Computed values

* Rh₃Ga (Pmmn), (100) surface plane, 4.4 Å thick film: HSE06 (remark: doubtful) DOS within ~0.2 eV of EF 0.446 states/eV per atom